Simulation summary

LaRh2(110) [Fd-3m]/Th3Sb4(110) [I-43d] interface; r2SCAN+rVV10 with HSE06 band edges (remark: this method failed a lab check: a barrier's change between two metals on one substrate); electron barrier -0.03 eV; hole barrier 0.16 eV
Th3P4-type Nd3Te4; LAK (remark: 4f moments left out); net moment 0.0 μB per atom
AlTa2C MAX phase; optB88-vdW; energy of formation -0.5 eV per atom
Tm6UO12 (space group R-3), at 300 K; r²SCAN; frequency below which heat is carried in 100 nm grains (50%) 59 cm-1; frequency below which heat is carried in 100 nm grains (90%) 229 cm-1